Calculated properties

We ran HSE06 on a neutral Pt vacancy in Sc3RuPt2 (P4/mmm) (24-atom cell, from the pure elements) (remark: doubtful: it includes the strain energy of another functional's geometry) and found that its E_f is 3.09 eV. We ran r2SCAN on a neutral Ti vacancy in karrooite (MgTi2O5) (Cmcm) (Ti-rich) and found that its E_f is 13.76 eV. We ran PBEsol on a neutral S_As center in a sheet of MnAsS4 (relative to the pure elements, supercell of 36 atoms) and found that its E_f is 1.23 eV. We ran LDA on a neutral V_As center (site 1 of 3) in Ga4BAs3Sb2 (R3m) (relative to the pure elements, supercell of 40 atoms) (remark: doubtful: it includes the strain energy of another functional's geometry) and found that its E_f is 2.20 eV. When a neutral Au_Ag center (site 1 of 2) in PdAuAg6 (P-6m2) (relative to the pure elements, supercell of 24 atoms) is calculated with rMS-RPBEl (remark: doubtful: it includes the strain energy of another functional's geometry), the E_f is -0.13 eV. We ran r2SCAN on a neutral Cd vacancy in CdO (Pm-3m) (Cd-rich) (remark: Another defect let the crystal relax to a form that is 137 meV per atom lower, so the crystal is unstable at 0 K, and these numbers are for the undistorted form) and found that its E_f is 1.93 eV. We ran PET-OMat-S (machine-learned potential) on a neutral Fe_Ti center in Ti2FeRh5B2 (P4/mbm) (relative to the pure elements, supercell of 40 atoms) and found that its E_f is 1.97 eV. When a neutral V_O center in CrPO4 (Imma) (Wyckoff position 16j (0.22, 0.14, 0.56), O-rich limit) is calculated with r2SCAN+U, the E_f is 4.72 eV. We ran r2SCAN on a neutral O interstitial in YAgPd6O8 (Pm-3) (32-atom cell, from the pure elements) and found that its E_f is 2.64 eV. When a neutral V_Si center (next to 3 Hf and 6 Pd) in HfPdSi (P31m) (relative to the pure elements, supercell of 27 atoms) is calculated with r2SCAN+rVV10+SOC, the E_f is 1.69 eV. We ran r2SCAN on a neutral Ni vacancy in Sc3Ni20B6 (Fm-3m) (site 48h at 0 0.17 0.17, Ni-rich) and found that its E_f is 1.45 eV. When a neutral Zn_Zr center (13-fold site) in Zr6FeZn (C2/m) (relative to the pure elements, supercell of 32 atoms) is calculated with HSE06 (remark: doubtful: it includes the strain energy of another functional's geometry), the E_f is -0.57 eV. When a neutral V_Ti center in Ti2Cu3Al (P63/mmc) (relative to the pure elements, supercell of 36 atoms) is calculated with HSE06 (remark: doubtful: it includes the strain energy of another functional's geometry), the E_f is 2.72 eV. When a neutral V_Zr center in ZrAg2 (I4/mmm) (Zr-rich chemical potentials) is calculated with r2SCAN (remark: Another defect let the crystal relax to a form that is 6 meV per atom lower, so the crystal may be unstable, though in a metal so small a gain may come from the sampling of k-points), the E_f is 1.41 eV. When a neutral V_Se center (site 1 of 2) in Pd3NiSe6 (R3) (relative to the pure elements, supercell of 30 atoms) is calculated with PBEsol, the E_f is 1.32 eV. When a neutral V_Al center in Ni3CuAl4 (Im-3m) (relative to the pure elements, supercell of 32 atoms) is calculated with HSE06 (remark: doubtful: it includes the strain energy of another functional's geometry), the E_f is 2.38 eV.